{"compound": "half-Heusler TiCoSb", "space_group": "F-43m", "method": "r2SCAN meta-GGA", "volume per atom [Å³ per atom]": 16.7}
{"compound": "YCoRu", "space_group": "Imma", "method": "r²SCAN+SOC", "orbital magnetic moment of cobalt with spins along the b axis [μ_B]": 0.074}
{"compound": "CaAgAsO4", "space_group": "Cmcm", "system": "holes", "method": "HSE06+SOC", "thermoelectric power at 600 K and a carrier density of 1e+18 cm⁻³ [μV/K]": 765, "thermoelectric power at 600 K and a carrier density of 1e+19 cm⁻³ [μV/K]": 567, "thermoelectric power at 600 K and a carrier density of 1e+20 cm⁻³ [μV/K]": 370, "thermoelectric power at 600 K and a carrier density of 1e+21 cm⁻³ [μV/K]": 181}
{"compound": "distrontium zinc disilicate", "space_group": "P-421m, no. 113", "system": "vacant Sr site (Va(Sr)), defect formation energy minimized over growth conditions", "method": "r²SCAN with HSE06 band edges", "remark": "further charges may be stable", "ΔEf(q = -1) with the Fermi energy at the VBM [eV]": 5.11, "ΔEf(q = -2) with the Fermi energy at the VBM [eV]": 7.07}
{"compound": "AuAlTe2", "space_group": "Pccm, no. 49", "method": "HSE06 hybrid DFT", "calculated Eg (direct) [eV]": 1.99, "calculated band gap with SOC [eV]": 1.37, "calculated direct band gap with SOC [eV]": 1.80}
{"compound": "LiPtF5", "space_group": "C2/c", "method": "r2SCAN meta-GGA", "electric field gradient Vzz at Li [×10²¹ V/m²]": 0.074, "EFG asymmetry parameter η at the Li site": 0.76, "magnitude of the Li quadrupole coupling constant [MHz]": 0.072, "highest NQR transition frequency for Li [MHz]": 0.039}
{"compound": "La4N2S3", "space_group": "C2/c, no. 15", "method": "r²SCAN shifted to the HSE06 gap", "calculated E_onset − Eg [eV]": 0.12, "direct absorption edge (α = 10 μm⁻¹) [eV]": 3.51, "α_dir(589 nm) [per μm]": 0.00, "maximum theoretical PV efficiency for a 0.5-micrometer-thick absorber (direct absorption only) [%]": 8.1}
{"compound": "TiW", "space_group": "Cmmm, no. 65", "system": "(010) surface", "method": "r2SCAN meta-GGA", "vacuum work function [eV]": 4.58}